Computed values

At the HSE06 level, vacancy-assisted diffusion of substitutional Cl on O sites in wurtzite beryllium oxide (q = +3) (remark: The guest and the vacancy have formal charges of one sign, so they may repel, and be kept together only by the definition) shows an E_mig within the (0 0 1) plane of 2.46 eV and a highest solute-jump saddle-point energy E_sp of 1.29 eV.